Simulation summary

| Crystal | Symmetry | Theory | Remark | Bulk-to-shear modulus ratio | P-wave velocity VP [km s⁻¹] | Transverse wave speed cT [km s⁻¹] | Mean acoustic wave velocity [km s⁻¹] | TD [K] | Theoretical minimum κL [W m-1 K-1] |
|---|---|---|---|---|---|---|---|---|---|
| C1 P1 Ti1 V1 | P-6m2 | r2SCAN | metallic, and in good metals electrons carry most of the heat | 1.41 | 9.17 | 5.53 | 6.11 | 801 | 2.2 |
| Ca1 Cu1 F5 | C2/c | r2SCAN | - | 2.26 | 5.86 | 3.09 | 3.45 | 429 | 1.2 |
| Al1 Pd2 Zn1 | P4/mmm | r2SCAN | metallic, and in good metals electrons carry most of the heat | 3.84 | 4.94 | 2.17 | 2.45 | 303 | 0.89 |
| Rb2Cu2CrS4 | P42/mcm | r2SCAN | - | 1.79 | 4.01 | 2.27 | 2.53 | 265 | 0.59 |